Calculations on W2Mo5 [C2/m] with GGA-PBEsol yield a unit-cell volume (Z = 2) of 216.4 Å³.
With vdW-DF2, we obtain for cubic Laves phase ZrCo2 a cell volume (Z = 8) of 349.2 Å³.
Calculations on ScRuP [P-62m] with MACE-MPA-0 (machine-learned potential) yield a unit cell volume (9 atoms) of 135.8 Å³ and a volume per atom of 15.09 Å³.
With r²SCAN+rVV10, we obtain for ZnMnIn4S8 [Cm] a volume of the unit cell of 647.1 Å³ and a number of formula units Z of 2.
Calculations on spinel FeCr2S4 [Fd-3m] with GGA-PBEsol yield a cell volume of 911.1 Å³ and a number of atoms in the cell of 56.
Calculations on Pd3Au3Sn2 [R-3m] with GGA-PBEsol yield a cell volume (hexagonal axes, Z = 3) of 411.5 Å³ and a volume per atom of 17.15 Å³.
Calculations on KRbNa2ZrS3Se [Cm] with r²SCAN (remark: doubtful: the cells may differ in a second way, such as a distortion that only some of them made, so their differences needn't come from the stated change) yield a unit cell volume (18 atoms) of 648.1 Å³ and a volume per atom of 36.01 Å³.
Calculations on Cs2AuInCl6 [Pmn21] with PET-OMat-S (machine-learned potential) yield a unit cell volume (20 atoms) of 671.8 Å³.
Calculations on VCo3Ga4 [P4/mmm] with r²SCAN yield a volume of the conventional unit cell (8 atoms) of 96.69 Å³.
Calculations on Ni2MoO5 [P-1] with r²SCAN+U yield a cell volume of 176.8 Å³ and a number of atoms in the cell of 16.
With BLYP, we obtain for skutterudite cobalt triarsenide a conventional cell volume of 602.6 Å³ and a number of formula units Z of 8.
Calculations on zirconium orthosilicate [F-43m] with rigid-ion Morse (force field) yield a volume of the unit cell (Z = 4) of 585.0 Å³.
With GGA-PBEsol, we obtain for HgIn2O4 [Fd-3m] a conventional cell volume of 794.2 Å³ and a number of formula units Z of 8.
Calculations on AuO2 [Pnnm] with r²SCAN yield a cell volume (Z = 2) of 84.42 Å³.
With r²SCAN+rVV10, we obtain for C6H7NO2 [P-1] a unit cell volume of 273.3 Å³ and a number of atoms in the cell of 32.
Calculations on Ti2SbTe2 [R-3m] with rVV10 yield a cell volume V (hexagonal axes) of 390.1 Å³ and a number of formula units Z of 3.